Calculated properties

CrSe<sub>2</sub> in Fd-3m, #227; LDA (VWN); magnetic moment: 2.16 μB/formula unit
Sn<sub>2</sub>VS<sub>5</sub>Se in Cm, #8; vdW-DF (remark: another spin order may be lower); magnetic moment: 0.99 μB/formula unit
Cu<sub>2</sub>U in Cmcm, #63; optPBE-vdW (remark: doubtful: the cell isn't fully relaxed); magnetic moment: 0.00 μB/formula unit
VCs<sub>2</sub>F<sub>5</sub> in Pnma, #62; r2SCANh; magnetic moment: 0.00 μB/formula unit
TiSrBaF<sub>6</sub> in P2<sub>1</sub>/m, #11; r2SCAN+U; magnetic moment: 0.00 μB/formula unit
ZnRh<sub>9</sub>Fe<sub>2</sub> in P4/mmm, #123; r2SCAN meta-GGA; magnetic moment: 0.00 μB/formula unit
Pb<sub>2</sub>Zr<sub>3</sub>B<sub>4</sub> in P-3m1, #164; r2SCAN+rVV10; magnetic moment: 0.00 μB/formula unit
CuMgOF2 in P2/m; r2SCAN meta-GGA; magnetic moment: 0.00 μB/formula unit
CdY<sub>2</sub> in P6<sub>3</sub>/mmc, #194; r2SCAN meta-GGA; magnetic moment: 0.00 μB/formula unit
Co<sub>3</sub>NbP<sub>2</sub> in Amm2, #38; DFT (PBEsol); magnetic moment: 1.24 μB/formula unit
PtDyP in P-6m2, #187; DFT (PBE) (remark: 4f moments left out); magnetic moment: 0.00 μB/formula unit
TaGd<sub>6</sub>O<sub>12</sub> in R-3, #148; DFT (PBEsol) (remark: another spin order may be lower); magnetic moment: 41.00 μB/formula unit